Simulation summary

Calculations on LiBaAgGeS4 [P-421m] with r2SCAN+rVV10 yield a volume of the unit cell of 363.7 Å³ and a number of formula units Z of 2.

Calculations on tetragonal Cu15Al4Ge [P4/mmm] with r2SCAN yield a volume of the unit cell of 242.6 Å³, a number of formula units Z of 1 and a volume per atom of 12.13 Å³.

Calculations on trigonal TlSrMnBr6 [P-3] with r2SCAN+U+rVV10 yield a volume of the unit cell (18 atoms) of 590.0 Å³.

With SevenNet-l3i5 (machine-learned potential), we obtain for orthorhombic TiSi [Cmmm] a volume of the unit cell of 58.71 Å³ and a number of atoms in the cell of 4.

Calculations on orthorhombic NiAuIn [Imma] with PBEsol yield a volume of the unit cell of 215.0 Å³ and a number of formula units Z of 4.

With HSE06, we obtain for Ag3NbS3Se [R3m] a volume of the unit cell (hexagonal axes) of 698.0 Å³, a number of atoms in the cell of 24 and a volume per atom of 29.08 Å³.

Calculations on tetragonal LaRhAsN [P4/nmm] with r2SCAN yield a volume of the unit cell of 136.6 Å³ and a number of formula units Z of 2.

With LDA, we obtain for Ti3C2Si [P63/mmc] a volume of the unit cell of 138.2 Å³ and a number of formula units Z of 2.